triclinic SrLaTa2O3N3 in P1, No. 1 was studied in DFT (r2SCAN), where its refractive index n for polarisation along θ = 90° from z, φ = 129° from x equals 2.466, its refractive index n for polarisation along θ = 53° from z, φ = 39° from x equals 2.747 and its refractive index n for polarisation along θ = 37° from z, φ = −141° from x equals 2.809.
Within DFT (r2SCAN), monoclinic Cu2MoO5 in C2/m, No. 12 is found to have an elastic stiffness constant C44 of 16.8 GPa, an elastic stiffness constant C55 of 48.5 GPa, an elastic stiffness constant C66 of 24.5 GPa, an elastic stiffness constant C15 of 26.5 GPa, an elastic stiffness constant C25 of 25.1 GPa and an elastic stiffness constant C35 of 56.5 GPa.